Simulation summary

formula & symmetry & functional & result \\
\hline
Ni4RhCoLu6 & I4/mmm & r2SCAN & average DOS within approximately ±0.4 eV of the Fermi level 0.550 states/eV per atom; spin polarization ratio near the Fermi energy 0.23 %; largest normal-mode wavenumber at the simulation cell's Brillouin-zone center 165.1 cm^-1; maximum spin magnetic moment on a single atom 1.376 Bohr magnetons; mixing energy relative to Lu3RhNi2 and Lu3CoNi2 in the P4/mmm structure 6.497 meV/atom \\
NiCo3Si2 & Pmn2_1 & r2SCAN & average DOS within approximately ±0.4 eV of the Fermi level 0.467 states/eV per atom; spin polarization ratio near the Fermi energy -22.09 %; maximum spin magnetic moment on a single atom 1.090 Bohr magnetons \\